Computed values

Formula  Symmetry  Functional  Harmonic mean of the directional hole effective masses [m_0]
calcium tin sulfide Ca₂SnS₃  P3̄m1  DFT-r2SCAN  0.463
Mo₃S₅Se  P3m1  r2SCAN+D3(BJ)  0.864